Q: What does PBEsol+DMFT give for TiNb2Mn3 [P4/mmm] (under uniaxial strain of +3.6% in the [001] direction, other dimensions fixed)?
A: The largest lasting moment of a d shell in the paramagnet is 0.307 μB, the largest instantaneous moment of a d shell is 1.935 μB and the mass enhancement of the quasiparticles is 1.398.